Computed values

crystal & space group & theory & result \\
\hline
half-Heusler ZrNiSn & F-43m & r2SCANh & unit cell volume (12 atoms) 226.8 Å³ \\
ScAlO$_{3}$ perovskite & - & rev-vdW-DF2 & unit cell volume (Z = 4) 187.6 Å³ \\
tetragonal Ti$_{2}$Rh$_{8}$Zn$_{3}$InGa$_{2}$ & I4/mmm & PET-OMat-S (machine-learned potential) & unit cell volume (Z = 2) 461.7 Å³; volume per atom 14.43 Å³ \\
wurtzite AlSb & - & PBE & unit cell volume 121.0 Å³; number of formula units Z 2 \\
rhombohedral ZnGaAsS & R3m & PBEsol & unit cell volume (hexagonal axes, Z = 3) 252.3 Å³ \\
trigonal Li$_{4}$AgBr$_{5}$ & P3m1 & r2SCAN+rVV10 & unit cell volume 509.6 Å³; number of atoms in the cell 20; volume per atom 25.48 Å³ \\
Tl2TaSI5 & I4mm & LDA & unit cell volume 598.0 Å³; number of formula units Z 2 \\
monoclinic K$_{2}$HfBr$_{6}$ & C2/m & GAM & unit cell volume 638.5 Å³; number of atoms in the cell 18 \\